First-principles data

* Mg2AlSi (Amm2): LDA unit cell volume (Z = 2) 154.0 Å³
* Fe₂MnSn₃ (No. 65): HSE06 unit cell volume (12 atoms) 240.0 Å³, volume per atom 20.00 Å³
* VNbC (P2/m): PET-OMat-S (machine-learned potential) volume of the unit cell 75.76 Å³, number of atoms in the cell 6, volume per atom 12.63 Å³
* Ag₅Se₃Tl (No. 125): r2SCAN unit cell volume 397.4 Å³, number of atoms in the cell 18